Simulation summary

Q: What does r²SCAN+rVV10 shifted to the HSE06 gap give for SnGe3Te4 in Pmn2_1?
A: The refractive index at long wavelengths is 6.17, the electronic permittivity is 38.1, the refractive index at 589 nm is 4.64, the birefringence at long wavelengths is 1.446, the birefringence at 589 nm is 3.084 and the onset of direct absorption at 1 per μm is 0.79 eV.

Task: estimate the r2SCAN result for CoPt2Cu in R-3m.
Answer: interband ε2 (0.5 eV) 73, interband ε2 (0.75 eV) 50, interband ε2 (1 eV) 39, interband ε2 (1.25 eV) 32, interband ε2 (1.5 eV) 27 and interband ε2 (2 eV) 18

Task: estimate the r²SCAN+rVV10 result for UNiAs2 in P4/nmm.
Answer: work of adhesion to Mg(0001) by r2SCAN+rVV10 2.25 J/m² and wetting ratio with Mg(0001) by r2SCAN+rVV10 1.589

Q: What does PBEsol give for Ru substituting for Ir in Mg2IrInO6 in R3 (1 in 4) (remark: not the ground state)?
A: The net spin moment of the cell is 9 μB and the largest spin moment on one atom is 1.608 μB.

Task: estimate the r2SCAN result for pyrite-type RuSe2.
Answer: highest mode slope 3.3 cm-1/GPa, highest mode Gruneisen parameter 1.78, least Gruneisen parameter of modes from 50 cm-1 0.9 and bulk modulus 149 GPa

Q: What does r2SCAN give for Sc2Zr5O13 in R3 (at 300 K)?
A: The lattice thermal conductivity (a) is 1.9 W/(m K), the lattice thermal conductivity (b) is 1.9 W/(m K) and the lattice thermal conductivity (c) is 2.2 W/(m K).

Q: What does r2SCAN give for Sr3CaPa2N6 in C2/m?
A: The mean Bader charge (Sr) is 1.43 e, the mean Bader charge (Ca) is 1.46 e, the mean Bader charge (Pa) is 2.48 e and the mean Bader charge (N) is -1.79 e.

Q: What does r2SCAN give for Ag2TeS in P21?
A: The calculated least direct gap with spin-orbit coupling is 1.03 eV.

Task: estimate the r2SCAN result for Tl2CoNp3O12 in C2/m.
Answer: nearest neighbours (Co–O) 1.86 Å, nearest neighbours (Np–O) 1.91 Å and nearest neighbours (Tl–O) 2.87 Å

Task: estimate the r²SCAN+SOC result for Co5FeO12 in C2/m.
Answer: orbital moments (spins along [102], Fe) 0.005 μB and orbital moments (spins along b, Fe) 0.014 μB

Q: What does r2SCAN give for CoInCrS3 in P21/m?
A: The states at the Fermi level is 0.14 per eV per atom.

Task: estimate the r2SCAN result for the (130) facet of Ti3Bi in Cmcm.
Answer: surface energy 1.04 J/m²

Q: What does r2SCAN give for CsAs4N3O6 in P6/mmm (strained +1.8% in shear between [1-100] and [11-20])?
A: The electron effective mass is 0.44 electron masses.

Task: estimate the r2SCAN result for SrTi4O9 in P4/n.
Answer: lattice thermal conductivity along a at 300 K by the Boltzmann equation in r2SCAN 7.91 W/(m K), lattice thermal conductivity along b at 300 K by the Boltzmann equation in r2SCAN 7.91 W/(m K), lattice thermal conductivity along c at 300 K by the Boltzmann equation in r2SCAN 3.49 W/(m K), free path beyond which half of the heat is carried at 300 K by the Boltzmann equation in r2SCAN 45.7 nm, mean lattice thermal conductivity with one isotope of each element at 300 K by the Boltzmann equation in r2SCAN 6.50 W/(m K) and share of the heat-carrying phonons' scattering that is by four-phonon collisions at 300 K by the Boltzmann equation in r2SCAN 5.2 %

Task: estimate the r2SCAN result for the (011) facet of Y3Mg2Ir2PtZn in Amm2 (Zn termination above Ir).
Answer: work function 3.96 eV

Q: What does r2SCAN give for V8C7 in P4_332?
A: The bulk modulus is 262 GPa.

Task: estimate the r2SCAN result for Hf3Zr3MnInBi in P-6 (SL with (m, n) = (1, 1)).
Answer: density 10.21 g/cm³, mean distance to the nearest neighbour 2.845 Å, lattice constant a 8.013 Å, lattice constant c 3.476 Å, mean distance from Zr to its 2 nearest neighbours 2.612 Å and mean distance from Hf to its 2 nearest neighbours 3.035 Å

Q: What does HSE06 give for the (100) facet of Cd2OSe in Cmc2_1 (5.6 Å thick) (remark: doubtful: it includes the strain energy of another functional's geometry)?
A: The surface energy is 0.56 J/m².

Q: What does r2SCAN give for La5ZnSi3 in P-62m?
A: The log moment slope with log volume is 1.92 and the hydrostatic bulk modulus is 52.5 GPa.

Task: estimate the r2SCAN result for AuGaClBr3 in P1.
Answer: elastic Debye temperature 75.96 K

Q: What does MACE-MPA-0 (machine-learned potential) give for Re_{Mn} (12-fold site) in Mn23C6 in Fm-3m (1 of 23 replaced)?
A: The substitution energy is 0.48 eV.

Q: What does r2SCAN give for Ni2Pd5Pt2 in C2/m?
A: The volume is 14.3 Å³ per atom.

Task: estimate the r²SCAN+rVV10 result for the BiAlO3(11-20)/YTaO4(001) interface.
Answer: shortest distance across 1.86 Å

Task: estimate the r²SCAN+rVV10 result for LiEuPSe4 in Ama2.
Answer: shear modulus 17.0 GPa, Young's modulus 42.8 GPa, Poisson ratio 0.26, density 4.77 g/cm³, hydrostatic bulk modulus 29.0 GPa and universal anisotropy index 0.30